| formula | space group | method | computed band gap [eV] |
|---|---|---|---|
| monoclinic Ca2Hf3O8 | C2/m, no. 12 | r2SCAN | 4.73 |